Within DFT-PBE, zinc-blende CdSe is found to have a cell volume (Z = 4) of 238.5 Å³ and a volume per atom of 29.81 Å³.

Within rev-vdW-DF2, Br4Cl4PbY2 in C2/m, no. 12 is found to have a cell volume (22 atoms) of 716.1 Å³ and a volume per atom of 32.55 Å³.

Within DFT-r2SCAN, O6SrTe2 in P3, no. 143 is found to have a cell volume (9 atoms) of 133.3 Å³.

SeTe2Zn3 in I-4m2, no. 119 was studied in DFT-PBEsol, where its cell volume (Z = 2) equals 311.9 Å³.

Within DFT-PBE, Ti6AlTlN2 in Fm-3m is found to have a cell volume (40 atoms) of 581.1 Å³.

L12 Pt3Sc in Pm-3m, no. 221 was studied in optB88-vdW, where its cell volume (Z = 1) equals 64.36 Å³ and its volume per atom equals 16.09 Å³.

Within PBE+rVV10L, HfO4Si in F-43m, no. 216 is found to have a cell volume (Z = 4) of 558.5 Å³ and a volume per atom of 23.27 Å³.

C4HfN8Sr2 in Pmna, no. 53 was studied in DFT-PBEsol, where its cell volume equals 485.1 Å³ and its number of formula units Z equals 2.

L12 Pd3Ti was studied in DFT-PBEsol, where its cell volume equals 57.84 Å³ and its number of formula units Z equals 1.

ordered In0.5Ga0.5As0.5Sb0.5 in Pmm2, no. 25 was studied in DFT-PBEsol, where its cell volume (4 atoms) equals 113.6 Å³.

CdCuPt2 in P4/mmm, no. 123 was studied in DFT-r2SCAN, where its cell volume (4 atoms) equals 60.64 Å³.

cubic perovskite CaNbO3 in Pm-3m, no. 221 was studied in PET-OMAD-S (machine-learned potential), where its cell volume (Z = 1) equals 63.22 Å³.

Within DFT-PBEsol, O3W in I4/mcm, no. 140 is found to have a cell volume of 444.5 Å³ and a number of formula units Z of 8.

lonsdaleite (C) in P63/mmc, no. 194 was studied in DFT-PBEsol, where its cell volume equals 22.55 Å³, its number of atoms in the cell equals 4 and its volume per atom equals 5.638 Å³.

Within r2SCAN+D3(BJ), Pt2Ta2SSe7 in P3m1 is found to have a cell volume of 263.3 Å³ and a number of formula units Z of 1.

2H-SiC in P63mc was studied in optB88-vdW, where its cell volume equals 42.80 Å³ and its number of atoms in the cell equals 4.

Lu2O5SY2 in C2, no. 5 was studied in DFT-r2SCAN, where its cell volume (20 atoms) equals 315.9 Å³ and its volume per atom equals 15.80 Å³.

mcconnellite (CrCuO2) was studied in DFT-r2SCAN, where its cell volume (hexagonal axes, Z = 3) equals 129.8 Å³.

Within DFT-r2SCAN, MoO6W in P4212, no. 90 is found to have a cell volume of 217.1 Å³ and a number of formula units Z of 2.

Ruddlesden-Popper Ba2ZrO4 in I4/mmm was studied in DFT-r2SCAN, where its cell volume (Z = 2) equals 237.3 Å³.

Within DFT-r2SCAN, KNaCdSnS4 in I-4 is found to have a cell volume of 427.2 Å³, a number of atoms in the cell of 16 and a volume per atom of 26.70 Å³.

Au5Cr in Cmmm, no. 65 was studied in PET-OMat-S (machine-learned potential), where its cell volume equals 209.6 Å³, its number of formula units Z equals 2 and its volume per atom equals 17.47 Å³.

PTa in P63/mmc, no. 194 was studied in DFT-r2SCAN, where its cell volume equals 76.42 Å³ and its number of atoms in the cell equals 4.

ThFe8Be4 in I4/mmm was studied in DFT-r2SCAN, where its cell volume equals 308.4 Å³, its number of formula units Z equals 2 and its volume per atom equals 11.86 Å³.